Simulation summary

When SrCd2As2 in P-3m1 is calculated with r2SCAN, the lowest E_f (antisite pair) is 2.49 eV.

We ran r2SCAN on Zn2SnSiN4 in Pc (elements: metals) and found that its lowest E_f (antisite pair) is 0.90 eV.

When tetragonal Ag2HgSiSe4 in I-42m, No. 121 is calculated with r2SCAN+rVV10, the lowest E_f (antisite pair) is 0.12 eV.